Computed values

Calculations on YbMo<sub>6</sub>Se<sub>8</sub> (space group R-3, No. 148) with DFT-r2SCAN yield a field gradient Vzz (Mo) of -3.13 ×10²¹ V/m², a field gradient's asymmetry (Mo) of 0.86, a quadrupole coupling size (Mo) of 1.66 MHz and a highest NQR line (Mo) of 0.450 MHz.